First-principles data

* BaSr₂CaPd (P4/mmm): AM05 density of states within about 0.2 eV of the Fermi energy 0.833 states/eV per atom
* MgCd₂Se₂S (Cmc2₁): r²SCAN mean atomic volume 26.7 Å3/atom
* KLiSiP₂ (C2/m): r2SCAN with spin–orbit coupling spin splitting of the valence band 0.00 meV, k-linear spin-splitting coefficient of the valence band 0.00 eV Å, conduction band spin-splitting energy 0.00 meV, conduction-band spin-splitting constant α 0.00 eV Å
* Cu2HfO3 (C2/m): r²SCAN mass per unit volume 7.44 g/cm³, decomposition energy ΔEd (compound minus competing phases) 161 meV per atom, cohesive energy per atom 5.78 eV per atom
* orthorhombic Pd₇Se₄(100)/tetragonal Cu₂WS₄(001): r2SCAN+rVV10 shortest interatomic distance across the interface 2.32 angstrom, interfacial dipole energy 0.370 eV
* InTi₄NiSe₈ (F4̄3m): HSE06 calculated energy band gap 0.00 eV
* half-Heusler ZrNiBi: r²SCAN absorptive part of the interband relative permittivity at 3 eV 18, absorptive part of the interband relative permittivity at 5 eV 14
* single-layer InSe/Pt₃Sn(111) interface: r2SCAN+rVV10 unrelaxed work of separation W_sep 0.577 J/m², interfacial spacing 2.85 angstrom, contact work function 5.10 eV, vacuum-level shift ΔE_vac upon sheet adsorption -0.362 eV
* RbHg₂TcBr₈ (P1̄): r2SCAN+rVV10 mean atomic volume 31.1 Å3/atom
* Ag₃MnF₈ (R3̄): r2SCAN+U elastic shear modulus 13.0 GPa, Young modulus 36.6 GPa, transverse contraction ratio 0.41, mass per unit volume 5.45 g/cm³, incompressibility K 63.7 GPa, Ranganathan–Ostoja-Starzewski anisotropy index 3.0
* Ta₂RuAu (Fm3̄m): r²SCAN mass per unit volume 16.25 g/cm³, decomposition energy ΔEd (compound minus competing phases) 375 meV per atom, cohesive energy per atom 6.32 eV per atom, density of states at the Fermi energy 0.85 per eV per atom
* Ti₆Co₅Zn (Immm): r²SCAN mean atomic volume 13.7 Å3/atom